Computed values

1. SrCaSi<sub>2</sub>N<sub>4</sub> in No. 17: r2SCAN meta-GGA unit-cell volume 201.3 Å³, number of atoms in the cell 16